| compound | space group | method | result |
|---|---|---|---|
| C14H8BrFe2NO6S2 | P-1 | r²SCAN+rVV10 | 2p orbital population per N atom (occupied states) 3.2; centroid of the occupied N 2p PDOS (E_VBM = 0) -5.33 eV; 1s orbital population per H atom (occupied states) 0.7; centroid of the occupied H 1s PDOS (E_VBM = 0) -6.56 eV; 3d orbital population per Fe atom (occupied states) 6.9; centroid of the occupied Fe 3d PDOS (E_VBM = 0) -2.55 eV |
| hexagonal Al₃Ge₂La₃Rh | P6̄2m, #189 | DFT-r2SCAN | 5d orbital population per La atom (occupied states) 2.2; lanthanum 5d band centre (filled states only, Fermi level at zero) -2.44 eV; 4f orbital population per La atom (occupied states) 0.2; lanthanum 4f band centre (filled states only, Fermi level at zero) -1.87 eV; 4d orbital population per Rh atom (occupied states) 8.3; rhodium 4d band centre (filled states only, Fermi level at zero) -2.75 eV |
| NbV2Mo2 | R-3m | DFT-r2SCAN | 4d orbital population per Nb atom (occupied states) 4.3; niobium 4d band centre (filled states only, Fermi level at zero) -2.27 eV; 3d orbital population per V atom (occupied states) 3.8; vanadium 3d band centre (filled states only, Fermi level at zero) -1.44 eV; 4d orbital population per Mo atom (occupied states) 5.4; molybdenum 4d band centre (filled states only, Fermi level at zero) -2.17 eV |
| tetragonal AgCo₂Ti₃ | P4/mmm, #123 | DFT-r2SCAN | 3d orbital population per Ti atom (occupied states) 2.9; titanium 3d band centre (filled states only, Fermi level at zero) -1.90 eV; 3d orbital population per Co atom (occupied states) 7.8; cobalt 3d band centre (filled states only, Fermi level at zero) -2.51 eV; 4d orbital population per Ag atom (occupied states) 9.7; silver 4d band centre (filled states only, Fermi level at zero) -5.32 eV |
| ScTe | P63/mmc | DFT-r2SCAN | 3d orbital population per Sc atom (occupied states) 2.0; scandium 3d band centre (filled states only, Fermi level at zero) -2.70 eV; 5s orbital population per Te atom (occupied states) 1.7; tellurium 5s band centre (filled states only, Fermi level at zero) -12.88 eV; 5p orbital population per Te atom (occupied states) 4.7; tellurium 5p band centre (filled states only, Fermi level at zero) -4.56 eV |
| IrCu5Ga2 | Pbam | DFT-r2SCAN | 4p orbital population per Ga atom (occupied states) 2.6; gallium 4p band centre (filled states only, Fermi level at zero) -4.49 eV |
| Cs2CoFeSe4 | Fddd | r²SCAN+rVV10 | 4p orbital population per Se atom (occupied states) 4.9; centroid of the occupied Se 4p PDOS (E_VBM = 0) -2.55 eV |
| tetragonal AlCMnY₂ | P4/mmm, #123 | DFT-r2SCAN | 2p orbital population per C atom (occupied states) 3.5; carbon 2p band centre (filled states only, Fermi level at zero) -2.73 eV |
| triclinic BiIn₂Mg₂ | P1̄, #2 | r²SCAN+rVV10 | 6p orbital population per Bi atom (occupied states) 3.7; bismuth 6p band centre (filled states only, Fermi level at zero) -3.08 eV |
| tetragonal CrMnP₂Sr | I4̄m2, #119 | DFT-r2SCAN | 3d orbital population per Cr atom (occupied states) 5.1; chromium 3d band centre (filled states only, Fermi level at zero) -2.31 eV; 3d orbital population per Mn atom (occupied states) 5.7; manganese 3d band centre (filled states only, Fermi level at zero) -3.16 eV; 3p orbital population per P atom (occupied states) 4.3; phosphorus 3p band centre (filled states only, Fermi level at zero) -3.60 eV |
| monoclinic AgBaS₃Y | P2₁/m, #11 | r²SCAN+rVV10 | 4d orbital population per Ag atom (occupied states) 9.8; centroid of the occupied Ag 4d PDOS (E_VBM = 0) -3.86 eV; 5p orbital population per Ba atom (occupied states) 6.0; centroid of the occupied Ba 5p PDOS (E_VBM = 0) -12.63 eV; 4d orbital population per Y atom (occupied states) 1.8; 3p orbital population per S atom (occupied states) 5.0 |
| Ba4AgAuO6 | Cmcm | DFT-r2SCAN | 4d orbital population per Ag atom (occupied states) 9.7; centroid of the occupied Ag 4d PDOS (E_VBM = 0) -3.03 eV; 5p orbital population per Ba atom (occupied states) 5.9; centroid of the occupied Ba 5p PDOS (E_VBM = 0) -11.38 eV; 5d orbital population per Au atom (occupied states) 8.8; centroid of the occupied Au 5d PDOS (E_VBM = 0) -4.53 eV |
| triclinic Cl₆Ga₂HgRb₂ | P1̄, #2 | r²SCAN+rVV10 | 4p orbital population per Ga atom (occupied states) 1.6; 3p orbital population per Cl atom (occupied states) 5.5; centroid of the occupied Cl 3p PDOS (E_VBM = 0) -2.60 eV |
| LaMg2PtAu | I4mm | DFT-r2SCAN | 5d orbital population per Au atom (occupied states) 9.7; gold 5d band centre (filled states only, Fermi level at zero) -5.17 eV |
| monoclinic ordered AuIn₀.₇₅Ga₀.₂₅ | P2/c, #13 | DFT-r2SCAN | 5d orbital population per Au atom (occupied states) 9.6; gold 5d band centre (filled states only, Fermi level at zero) -4.88 eV; 5s orbital population per In atom (occupied states) 1.4; indium 5s band centre (filled states only, Fermi level at zero) -5.15 eV; 5p orbital population per In atom (occupied states) 1.9; indium 5p band centre (filled states only, Fermi level at zero) -3.88 eV |
| hexagonal AsGa₂Ti₆ | P6̄2m, #189 | DFT-r2SCAN | 3d orbital population per Ti atom (occupied states) 2.9; titanium 3d band centre (filled states only, Fermi level at zero) -1.25 eV; 4s orbital population per Ga atom (occupied states) 1.2; gallium 4s band centre (filled states only, Fermi level at zero) -6.62 eV; 4p orbital population per Ga atom (occupied states) 2.7; gallium 4p band centre (filled states only, Fermi level at zero) -2.16 eV |
| tetragonal Rh₃RuSi₄Y₂ | P4̄m2, #115 | DFT-r2SCAN | 3p orbital population per Si atom (occupied states) 2.8; silicon 3p band centre (filled states only, Fermi level at zero) -3.97 eV |
| orthorhombic CoCuHfS₄ | Imma, #74 | DFT-r2SCAN | 3d orbital population per Cu atom (occupied states) 9.7; centroid of the occupied Cu 3d PDOS (E_VBM = 0) -2.12 eV; 3d orbital population per Co atom (occupied states) 7.6; centroid of the occupied Co 3d PDOS (E_VBM = 0) -2.01 eV; 5d orbital population per Hf atom (occupied states) 2.6; 3p orbital population per S atom (occupied states) 4.7 |
| HfFeAl4 | Pmma | DFT-r2SCAN | 5d orbital population per Hf atom (occupied states) 3.1; hafnium 5d band centre (filled states only, Fermi level at zero) -2.69 eV; 3d orbital population per Fe atom (occupied states) 7.2; iron 3d band centre (filled states only, Fermi level at zero) -2.01 eV; 3p orbital population per Al atom (occupied states) 2.2; aluminum 3p band centre (filled states only, Fermi level at zero) -4.18 eV |
| CsPuF5 | C2/c | r²SCAN+U | 5p orbital population per Cs atom (occupied states) 6.0; centroid of the occupied Cs 5p PDOS (E_VBM = 0) -5.81 eV; 6d orbital population per Pu atom (occupied states) 1.1; centroid of the occupied Pu 6d PDOS (E_VBM = 0) -3.72 eV; 5f orbital population per Pu atom (occupied states) 4.6; centroid of the occupied Pu 5f PDOS (E_VBM = 0) -1.22 eV |
| cubic Laves phase CaPd₂ | - | DFT-r2SCAN | 4d orbital population per Pd atom (occupied states) 9.5; palladium 4d band centre (filled states only, Fermi level at zero) -2.83 eV |
| trigonal CoFeO₆Sb | P3̄1c, #163 | r²SCAN+U | 3d orbital population per Co atom (occupied states) 6.9; centroid of the occupied Co 3d PDOS (E_VBM = 0) -3.74 eV; 3d orbital population per Fe atom (occupied states) 5.6; centroid of the occupied Fe 3d PDOS (E_VBM = 0) -6.10 eV; 5s orbital population per Sb atom (occupied states) 0.7; centroid of the occupied Sb 5s PDOS (E_VBM = 0) -8.05 eV |
| V2Pd2C | R-3m | DFT-r2SCAN | 3d orbital population per V atom (occupied states) 3.8; vanadium 3d band centre (filled states only, Fermi level at zero) -2.86 eV; 4d orbital population per Pd atom (occupied states) 9.3; palladium 4d band centre (filled states only, Fermi level at zero) -3.12 eV; 2p orbital population per C atom (occupied states) 3.3; carbon 2p band centre (filled states only, Fermi level at zero) -4.91 eV |
| rhombohedral rhodium(III) sulfide | R3̄c, #167 | DFT-r2SCAN | 4d orbital population per Rh atom (occupied states) 7.8; centroid of the occupied Rh 4d PDOS (E_VBM = 0) -2.93 eV; 3p orbital population per S atom (occupied states) 4.4; centroid of the occupied S 3p PDOS (E_VBM = 0) -4.04 eV |
| cubic Fe₄GaY | F4̄3m, #216 | DFT-r2SCAN | 4d orbital population per Y atom (occupied states) 2.5; yttrium 4d band centre (filled states only, Fermi level at zero) -2.48 eV; 3d orbital population per Fe atom (occupied states) 6.7; iron 3d band centre (filled states only, Fermi level at zero) -2.48 eV; 4s orbital population per Ga atom (occupied states) 1.3; gallium 4s band centre (filled states only, Fermi level at zero) -6.78 eV |
| tetragonal Pd₂TaTi | P4/mmm, #123 | DFT-r2SCAN | 3d orbital population per Ti atom (occupied states) 2.8; titanium 3d band centre (filled states only, Fermi level at zero) -1.77 eV; 5d orbital population per Ta atom (occupied states) 4.0; tantalum 5d band centre (filled states only, Fermi level at zero) -2.39 eV; 4d orbital population per Pd atom (occupied states) 9.2; palladium 4d band centre (filled states only, Fermi level at zero) -3.88 eV |
| CrGeRuO6 | P42nm | r²SCAN+U | 4d orbital population per Ru atom (occupied states) 5.6; centroid of the occupied Ru 4d PDOS (E_VBM = 0) -4.39 eV; 2p orbital population per O atom (occupied states) 4.9; centroid of the occupied O 2p PDOS (E_VBM = 0) -3.89 eV |
| monoclinic Ag₂Ga₄Y₃ | C2/m, #12 | DFT-r2SCAN | 4d orbital population per Y atom (occupied states) 2.1; yttrium 4d band centre (filled states only, Fermi level at zero) -2.45 eV; 4d orbital population per Ag atom (occupied states) 9.7; silver 4d band centre (filled states only, Fermi level at zero) -5.53 eV; 4s orbital population per Ga atom (occupied states) 1.1; gallium 4s band centre (filled states only, Fermi level at zero) -6.84 eV |
| Mg2HgZnSe4 | I-42m | r²SCAN+rVV10 | 5d orbital population per Hg atom (occupied states) 10; centroid of the occupied Hg 5d PDOS (E_VBM = 0) -6.04 eV; 3d orbital population per Zn atom (occupied states) 10; centroid of the occupied Zn 3d PDOS (E_VBM = 0) -6.02 eV; 4p orbital population per Se atom (occupied states) 5.2; centroid of the occupied Se 4p PDOS (E_VBM = 0) -1.89 eV |
| MgAgGa2 | I4/mmm | DFT-r2SCAN | 4d orbital population per Ag atom (occupied states) 9.8; silver 4d band centre (filled states only, Fermi level at zero) -5.42 eV; 4s orbital population per Ga atom (occupied states) 1.4; gallium 4s band centre (filled states only, Fermi level at zero) -5.81 eV; 4p orbital population per Ga atom (occupied states) 2.4; gallium 4p band centre (filled states only, Fermi level at zero) -3.56 eV |
| trigonal F₆KMoSn | P3, #143 | r²SCAN+U | 3p orbital population per K atom (occupied states) 6.0; centroid of the occupied K 3p PDOS (E_VBM = 0) -11.81 eV; 5s orbital population per Sn atom (occupied states) 1.8; centroid of the occupied Sn 5s PDOS (E_VBM = 0) -3.62 eV; 5p orbital population per Sn atom (occupied states) 0.8; centroid of the occupied Sn 5p PDOS (E_VBM = 0) -4.26 eV |
| TbPt2Ge2 | P4/nmm | DFT-r2SCAN | 4p orbital population per Ge atom (occupied states) 2.9; germanium 4p band centre (filled states only, Fermi level at zero) -4.22 eV |